Computed values

Q: What does r²SCAN+rVV10 give for UCuRa₂S₅ (space group Cmc2₁, #36)?
A: The magnetic moment is 0.00 μB/formula unit.

Task: estimate the PBE+U result for Cr₃LuB₄O₁₂ (space group R32, #155) (remark: another spin order may be lower).
Answer: magnetic moment 9.0 μB/formula unit

Task: estimate the HSE result for USeTe (space group Pnma, #62) (remark: another spin order may be lower).
Answer: magnetic moment 2.01 μB/formula unit

Q: What does r²SCAN+rVV10 give for Ga₁₈Cs₂Se₁₉ (space group P-6, #174)?
A: The magnetic moment is 0.00 μB/formula unit.

Q: What does r²SCAN give for CrAlZn₃N₄ (space group Pmn2₁, #31) (remark: the magnetic order is undecided)?
A: The magnetic moment is 0.97 μB/formula unit.

Task: estimate the r²SCAN+SOC result for SnCo₂U₂ (space group P4/mbm, #127) (remark: doubtful).
Answer: magnetic moment 2.28 μB/formula unit

Task: estimate the BEEF-vdW result for Cu₈NiCoPt₄ (space group P2/m, #10) (remark: another spin order may be lower).
Answer: magnetic moment 2.14 μB/formula unit

Q: What does r²SCAN+rVV10 give for CAs₂O₅ (space group P2₁2₁2₁, #19)?
A: The magnetic moment is 0.00 μB/formula unit.